First-principles data

With r²SCAN, we obtain for Nb2NiSi2 in C2/m a volume of the unit cell of 283.6 Å³ and a number of formula units Z of 4.

With r²SCAN, we obtain for Nd2Co2Al in Immm, no. 71 a volume of the unit cell of 205.4 Å³ and a number of formula units Z of 2.

Calculations on BaSrMoWO8 in I-4, no. 82 with PBEsol yield a volume of the unit cell of 370.8 Å³ and a number of formula units Z of 2.

Calculations on V3Nb in P4/mmm, no. 123 with r²SCAN yield a volume of the unit cell (Z = 1) of 58.04 Å³.

Calculations on HfZr2WCl12 in R-3m with PBEsol yield a volume of the unit cell (hexagonal axes, Z = 3) of 1391 Å³.

With SevenNet-l3i5 (machine-learned potential), we obtain for Ir6Zn3AlGa2 in Immm, no. 71 a volume of the unit cell (24 atoms) of 336.0 Å³.

With PBEsol, we obtain for WMo2N3 in P-6m2, no. 187 a volume of the unit cell of 118.3 Å³ and a number of formula units Z of 2.

Calculations on Cu2InAlO4 in P-3m1, no. 164 with MACE-MPA-0 (machine-learned potential) yield a volume of the unit cell of 98.16 Å³, a number of formula units Z of 1 and a volume per atom of 12.27 Å³.

Calculations on Al3PAs2 in P3m1, no. 156 with PET-OMat-S+D3(BJ) (machine-learned potential) yield a volume of the unit cell (Z = 1) of 131.3 Å³.

Calculations on geversite (PtSb2) with OFR2 yield a volume of the unit cell of 270.2 Å³, a number of atoms in the cell of 12 and a volume per atom of 22.52 Å³.

Calculations on NaHSn2O5 in Cm, no. 8 with SevenNet-0 (machine-learned potential) yield a volume of the unit cell of 247.0 Å³ and a number of atoms in the cell of 18.

Calculations on Mg2STe in P3m1, no. 156 with sX-LDA yield a volume of the unit cell of 209.5 Å³ and a number of formula units Z of 2.

With SevenNet-l3i5+D3(BJ) (machine-learned potential), we obtain for KRbCaZn2Se4 in Cm, no. 8 a volume of the unit cell (18 atoms) of 482.9 Å³ and a volume per atom of 26.83 Å³.

With r2SCAN+rVV10, we obtain for WTeSe3Br in P-1 a volume of the unit cell (Z = 2) of 322.2 Å³.

Calculations on Ca2AlBiO6 in I4/m, no. 87 with r²SCAN yield a volume of the unit cell of 236.3 Å³ and a number of formula units Z of 2.

Calculations on Ti3AlC2 MAX phase with PET-OMat-S (machine-learned potential) yield a volume of the unit cell (Z = 2) of 153.3 Å³.

Calculations on La3GdO4Br4 in P4mm, no. 99 with PBE+U yield a volume of the unit cell (Z = 1) of 290.5 Å³.

With MACE-MPA-0 (machine-learned potential), we obtain for BaCeMn2O6 in P4/mmm, no. 123 a volume of the unit cell (Z = 1) of 124.6 Å³.

With PBE+D3(BJ), we obtain for HfSSe in P3m1, no. 156 a volume of the unit cell (Z = 1) of 68.59 Å³.

Calculations on MnZnSe2 in P-3m1, no. 164 with PBEsol yield a volume of the unit cell (4 atoms) of 74.67 Å³.

With PBEsol, we obtain for HfSiC2 in P63mc, no. 186 a volume of the unit cell (Z = 2) of 103.4 Å³ and a volume per atom of 12.93 Å³.

With BEEF-vdW, we obtain for cubic Laves phase TmPt2 a volume of the unit cell of 453.1 Å³ and a number of atoms in the cell of 24.

Calculations on ScZnSb in F-43m, no. 216 with PET-OMat-S (machine-learned potential) yield a volume of the unit cell of 274.1 Å³ and a number of atoms in the cell of 12.

With PET-OMat-S+D3(BJ) (machine-learned potential), we obtain for GaS2 in P-1, no. 2 (remark: doubtful: it relaxed to a cell whose proportions differ from the given one's by over 8%) a volume of the unit cell (6 atoms) of 129.6 Å³.